Simulation summary

Formula  Space group  Theory  Result
tetragonal ZrWSe5  I4mm  GGA-PBE  unit-cell volume (Z = 2) 576.4 Å³; volume per atom 41.17 Å³
trigonal Hg4Zn4Se7Te  P3m1  Stillinger-Weber (force field)  unit-cell volume 412.9 Å³; number of formula units Z 1
cubic La3Al  Pm-3m  GGA-PBEsol  unit-cell volume 117.1 Å³; number of atoms in the cell 4
triclinic Mn2VSbO6  P1  r2SCAN+U  unit-cell volume (Z = 1) 114.9 Å³